compound & space group & system & method & result \\
\hline
BiGa$_{3}$InP$_{3}$ & #160 & - & DFT (PBEsol) & ΔH$_{f}$ -0.16 eV per atom \\
GaK$_{6}$Na$_{3}$Sb$_{4}$ & #194 & - & r2SCAN+rVV10 & number of 3p electrons per potassium atom in filled states 6.0; potassium 3p band centre (filled states only, valence band top at zero) -14.73 eV; number of 4s electrons per gallium atom in filled states 1.2; gallium 4s band centre (filled states only, valence band top at zero) -6.37 eV; number of 4p electrons per gallium atom in filled states 2.2; number of 5s electrons per antimony atom in filled states 1.7 \\
F$_{3}$O$_{2}$Pd$_{2}$ & #15 & - & r2SCAN meta-GGA & C$_{46}$ -10.4 GPa \\
K$_{4}$O$_{12}$Pu$_{3}$U & #71 & - & r2SCAN meta-GGA & electron band mass 2.70 m₀ \\
C$_{7}$H$_{24}$NNaO$_{5}$S$_{2}$ & #2 & - & r2SCAN+rVV10 & average Bader volume of Na 8.3 Å3; average Bader volume of C 8.7 Å3; average Bader volume of O 19.9 Å3; average Bader volume of N 10.7 Å3; average Bader volume of H 4.6 Å3; average Bader volume of S 29.6 Å3 \\
AlCo$_{3}$Ge$_{2}$ & #191 & - & HSE06 hybrid DFT & magnetic moment per atom 0.23 μB/atom \\
AlIn$_{2}$N$_{4}$Sc & #38 & - & PET-MAD-S 1.6 (machine-learned potential) & min. optical phonon freq. at Γ (imag. as negative) 90.63 cm⁻¹; average lattice thermal conductivity at 300 K 59.17 W/(m K); orientation-averaged phonon thermal conductivity at 300 K for isotopically pure material 59.54 W/(m K) \\
U2SnN2 & I4/mmm & - & r2SCAN meta-GGA & ΔH$_{f}$ -1.31 eV per atom \\
MgMnSiO4 & Pnma & at 300 K & r2SCAN+U & phononic part of the thermal conductivity for heat flow along the crystallographic a axis 3.5 W/(m K); κ$_{L}$ along b 7.1 W/(m K); κ$_{lat}$ (c axis) 7.4 W/(m K) \\
Li2UO4 & Pnma & holes & r2SCAN + spin-orbit coupling & highest power factor normalised by the relaxation time at 300 K 11 ×10¹⁰ W/(m K² s); highest power factor normalised by the relaxation time at 600 K 17 ×10¹⁰ W/(m K² s); highest power factor normalised by the relaxation time at 900 K 17 ×10¹⁰ W/(m K² s) \\
half-Heusler HfRhAs & F-43m & - & SOGGA11 & highest zone-center phonon frequency of the computed cell 210.3 cm⁻¹ \\
CdMgSeTe & #160 & - & r2SCAN meta-GGA & rms displacement of Te along one axis at 0 K 4.3 pm; rms displacement of Te along one axis at 300 K 14.0 pm \\
BrClGaI & #11 & - & HLE16 & electron band mass 1.85 m₀ \\
Cs2Ag2CaBr6 & C2/m & - & HSE06 hybrid DFT & calculated direct gap E$_{g}$^dir 3.90 eV; calculated E$_{gap}$ with SO coupling 3.76 eV \\
F$_{8}$In$_{2}$SrTi & #10 & - & r2SCAN+U+rVV10 & first-neighbor distance r(Ti–F) 1.84 angstrom; first-neighbor distance r(Sr–F) 2.44 angstrom; first-neighbor distance r(In–F) 2.50 angstrom \\
CNb$_{2}$Sn MAX phase & #194 & - & r2SCAN meta-GGA & maximum phonon energy 77 meV \\